DFT results

| Crystal | Symmetry | Theory | Result |
|---|---|---|---|
| Pr3Rh7Pd2 | R-3m | r2SCAN meta-GGA | volume of the unit cell (hexagonal axes, 36 atoms) 650.9 Å³ |
| tetragonal Ga1 Nb1 O6 Pb2 | P4/mmm | MACE-MPA-0 (machine-learned potential) | volume of the unit cell 132.1 Å³; number of atoms in the cell 10 |
| tetragonal Cr1 Hf1 N1 | P4/nmm | BLYP | volume of the unit cell 74.10 Å³; number of formula units Z 2; volume per atom 12.35 Å³ |
| tetragonal In1 Sn1 | P4/mmm | PET-OMat-S (machine-learned potential) | volume of the unit cell (Z = 1) 56.01 Å³ |
| orthorhombic Ca1 Se1 Sr1 Te1 | Pnma | r2SCAN+rVV10 | volume of the unit cell 501.0 Å³; number of formula units Z 4 |
| tetragonal Ir1 Ta1 | P4/mmm | DFT (PBE) | volume of the unit cell (2 atoms) 32.22 Å³ |
| cristobalite-type BPO4 | I-4 | DFT-LDA | volume of the unit cell 122.6 Å³; number of formula units Z 2 |
| hexagonal Ni2 Sn3 | P6_3/mmc | DFT (PBEsol) | volume of the unit cell 184.1 Å³; number of atoms in the cell 10; volume per atom 18.41 Å³ |
| cubic Cs2 Se1 | Fm-3m | r2SCAN meta-GGA | volume of the unit cell 603.4 Å³; number of atoms in the cell 12 |
| CuNi40IrTe32 | Pm | r2SCAN meta-GGA | volume of the unit cell 1393 Å³; number of atoms in the cell 74; volume per atom 18.83 Å³ |
| cubic Cs1 Li1 O4 Se1 | F-43m | r2SCAN meta-GGA | volume of the unit cell (Z = 4) 538.6 Å³ |
| tetragonal Co1 Rh1 Ru1 | I4mm | PET-OMat-S (machine-learned potential) | volume of the unit cell 77.19 Å³; number of atoms in the cell 6 |